Computed values

The Si_Hf–H_i complex in polar orthorhombic hafnium oxide [Pca21, orthorhombic] was studied in DFT-r2SCAN, where its metastable ε(+/0) − E_v equals 4.01 eV and its metastable acceptor ionization energy (0/−) equals 1.67 eV.